Calculated properties

| crystal | symmetry | method | result |
|---|---|---|---|
| NiGeO<sub>3</sub> | R-3 | r2SCAN+U | E(VB) − E(VB−1) in the spin channel of the valence-band maximum 0.00 eV |
| TlCuScCl<sub>6</sub> | C2 | r2SCAN+rVV10 | E(VB) − E(VB−1) in the spin channel of the valence-band maximum 0.09 eV |
| RbMn<sub>2</sub>PuCl<sub>8</sub> | R32 | r2SCAN+U+rVV10 | E(VB) − E(VB−1) in the spin channel of the valence-band maximum 0.23 eV; magnitude of the VBM offset between spin channels 1.49 eV |
| Ba<sub>2</sub>MgIrO<sub>6</sub> | Fm-3m | r2SCAN | E(VB) − E(VB−1) in the spin channel of the valence-band maximum 0.29 eV |
| Ca<sub>2</sub>NiTeO<sub>6</sub> | P2<sub>1</sub>/c | r2SCAN+U | E(VB) − E(VB−1) in the spin channel of the valence-band maximum 0.00 eV |
| Na<sub>2</sub>CdNiCl<sub>6</sub> | R3 | r2SCAN+U | E(VB) − E(VB−1) in the spin channel of the valence-band maximum 0.00 eV |
| CdMnIn<sub>4</sub>Se<sub>8</sub> | P-4 | r2SCAN+rVV10 | E(VB) − E(VB−1) in the spin channel of the valence-band maximum 0.00 eV |
| KMnScS<sub>3</sub> | Cmcm | r2SCAN | E(VB) − E(VB−1) in the spin channel of the valence-band maximum 0.00 eV |
| β-FePO<sub>4</sub> | - | r2SCAN+U | E(VB) − E(VB−1) in the spin channel of the valence-band maximum 0.00 eV |
| PbMnPtO<sub>6</sub> | P-31c | r2SCAN | E(VB) − E(VB−1) in the spin channel of the valence-band maximum 0.00 eV |
| Cs2InCrF6 | Fm-3m | r2SCAN+U | E(VB) − E(VB−1) in the spin channel of the valence-band maximum 0.29 eV |
| BaCoPaO<sub>5</sub> | C2/c | r2SCAN+U | E(VB) − E(VB−1) in the spin channel of the valence-band maximum 0.27 eV |